DFT results

Sb₃Al₃N₂As₄ in P3m1 by revTPSS (remark: doubtful: it includes the strain energy of another functional's geometry) -> ΔE_f 0.06 eV per atom
BiUTe in P4/nmm by r2SCAN+rVV10 -> L* (CIELAB colour) 64, color coordinate a* -1, colour coordinate b* -5, C*_ab 5
Ca₂Fe₁₂As₇ in Pm by r2SCAN meta-GGA -> net magnetic moment μ 0.00 μB per atom
Ba₄InTe₅ in I4 by r2SCAN+rVV10 -> stiffness coefficient c11 64.5 GPa, stiffness coefficient c12 19.3 GPa, stiffness coefficient c13 10.2 GPa, stiffness coefficient c33 67.6 GPa, stiffness coefficient c44 9.3 GPa, stiffness coefficient c66 16.9 GPa
KRhZnH6 in P312 by r2SCAN meta-GGA -> n(H 1s) per atom summed over filled states 1.3, hydrogen 1s band centre (filled states only, valence band top at zero) -3.27 eV
Cs2Ag2MnCl6 in C2/m by r2SCAN+U+rVV10 shifted to the HSE06 gap -> lowest photon energy with direct absorption coefficient α_dir ≥ 1 μm⁻¹ 4.01 eV, theoretical onset energy in excess of the band gap E_g 0.45 eV, lowest photon energy with direct absorption coefficient α_dir ≥ 10 μm⁻¹ 4.48 eV, α at 589 nm (direct transitions only) 0.00 per μm, theoretical maximum power conversion efficiency of a 0.5 μm thick solar cell from direct absorption 0.1 %
ZrGeS₃Te in P3m1 by DFT-LDA -> theoretical band-gap energy 0.00 eV
LaCu₂Al in P6₃/mmc by r2SCAN meta-GGA -> N_5d(E_F) of La in states/(eV·La atom) 1.38, N_4f(E_F) of La in states/(eV·La atom) 0.10, N_3d(E_F) of Cu in states/(eV·Cu atom) 0.12, N_3p(E_F) of Al in states/(eV·Al atom) 0.71
IrZn₁₅ in P6̄m2 by r2SCAN meta-GGA -> (ρλ)_max (worst transport axis) 14.5 ×10⁻¹⁶ Ω m²
Hf₄Rh₇Sn₆ in Im3̄m by r2SCAN meta-GGA -> L* (CIELAB colour) 79, color coordinate a* -1, colour coordinate b* 4, C*_ab 4
tetragonal InGaSb₂(100) [zincblende (110)]/monoclinic Bi₂In₄S₉(001) heterojunction by r2SCAN+rVV10 with HSE06 band edges -> valence band offset E_v(InGaSb₂) − E_v(Bi₂In₄S₉) 1.36 eV, conduction band offset E_c(InGaSb₂) − E_c(Bi₂In₄S₉) -0.828 eV
Mn3Ni in P-4m2, on the lattice of Mn3Rh by PBEsol+DMFT -> theoretical band-gap energy 0.00 eV
ordered Sn₀.₄Ge₀.₆S₀.₄Se₀.₆ in R3m by B1WC -> theoretical E_g (direct) 0.730 eV
Li₂Cr₂PaO₇ in Cm by HSE06 hybrid DFT -> theoretical minimum direct energy gap 1.76 eV, bandgap calculated with spin–orbit coupling (SOC) 1.64 eV
ordered HfGe₀.₅Si₀.₅O₄ in P4̄m2, (001) plane strained biaxially by +1% by PET-MAD-S 1.6+D3(BJ) (machine-learned potential) -> E_strain 2.012 meV per atom, ⟨σ_∥⟩ (tension positive) 2.732 GPa
Fe₃Ir in P2/m by r2SCAN meta-GGA -> net magnetic moment μ 2.38 μB per atom